First-principles data

Crystal; Symmetry; Method; Result
monoclinic Nb2Ti3Hf; C2/m; r2SCAN; "electrons per atom (filled shells, Hf 5d) 3.1; band centre from the Fermi level (filled shells, Hf 5d) -1.54 eV; electrons per atom (filled shells, Ti 3d) 2.8; band centre from the Fermi level (filled shells, Ti 3d) -1.16 eV; electrons per atom (filled shells, Nb 4d) 4.5; band centre from the Fermi level (filled shells, Nb 4d) -1.52 eV"
cubic AlZnRhTi; F-43m; r2SCAN; "interband onset 0.97 eV; sunlight absorbed by an opaque piece 44 %; daylight through a 10 nm film 23 %; mean interband ε2 from 800 to 2500 nm 20"